Calculated properties

Crystal	Space group	Functional	Result
YAgSeS	No. 35	r²SCAN	centroid of the occupied S 3p PDOS (E_VBM = 0) -3.00 eV
Cs2SnI6 double perovskite	-	r²SCAN+rVV10	centroid of the occupied I 5p PDOS (E_VBM = 0) -1.35 eV
Ge8Se7S	No. 2	r²SCAN+rVV10	centroid of the occupied S 3p PDOS (E_VBM = 0) -3.58 eV
TlFe2I8	C2/m	r²SCAN+U+rVV10	centroid of the occupied I 5p PDOS (E_VBM = 0) -1.87 eV
AgBiSe2	No. 141	r²SCAN+rVV10	centroid of the occupied Se 4p PDOS (E_VBM = 0) -3.15 eV
Ag3In2GaSe6	C2	r²SCAN+rVV10	centroid of the occupied Ga 4s PDOS (E_VBM = 0) -7.62 eV; Ga 4p electron count per atom (filled states) 1.7; Se 4p electron count per atom (filled states) 4.6; centroid of the occupied Se 4p PDOS (E_VBM = 0) -2.89 eV
Tl2Ni3PtS6	No. 164	r²SCAN	centroid of the occupied Pt 5d PDOS (E_VBM = 0) -3.90 eV; S 3p electron count per atom (filled states) 4.5; centroid of the occupied S 3p PDOS (E_VBM = 0) -3.52 eV
LaMnInS3	No. 62	r²SCAN	centroid of the occupied In 5s PDOS (E_VBM = 0) -3.00 eV; In 5p electron count per atom (filled states) 1.0; S 3p electron count per atom (filled states) 4.8; centroid of the occupied S 3p PDOS (E_VBM = 0) -2.83 eV
BaTeS2	No. 44	r²SCAN+rVV10	centroid of the occupied S 3p PDOS (E_VBM = 0) -2.81 eV
Tl3AgTe2	No. 14	r²SCAN+rVV10	centroid of the occupied Te 5s PDOS (E_VBM = 0) -10.67 eV; Te 5p electron count per atom (filled states) 4.4; centroid of the occupied Te 5p PDOS (E_VBM = 0) -2.00 eV
RbGaBr3	P21/c	r²SCAN+rVV10	centroid of the occupied Br 4p PDOS (E_VBM = 0) -1.91 eV
Al2Se2BrCl	No. 8	r²SCAN+rVV10	centroid of the occupied Cl 3p PDOS (E_VBM = 0) -2.17 eV
RbCu2HfCl8	No. 2	r²SCAN+U+rVV10	centroid of the occupied Cl 3p PDOS (E_VBM = 0) -2.74 eV
Rb2GeS3	C2/m	r²SCAN+rVV10	centroid of the occupied S 3p PDOS (E_VBM = 0) -1.40 eV